Calculations on PtCu₅Au₄ (P4/mmm) with r2SCAN meta-GGA yield a ratio of absorption cross-section to particle volume for a small sphere suspended in water at wavelengths of 400 to 700 nm of 25 μm²/μm³ and a ratio of absorption cross-section to particle volume for a small sphere suspended in water at wavelengths of 700 to 1350 nm of 3.2 μm²/μm³. Calculations on C₁₁H₂₂INO₂ (P2₁) with r²SCAN+rVV10 shifted to the HSE06 gap yield a n∞ of 1.66, an ε_inf of 2.75, a n(589 nm) of 1.68, a Δn(λ → ∞) of 0.013, a Δn(589 nm) of 0.015 and an Abbe number Vd of 45.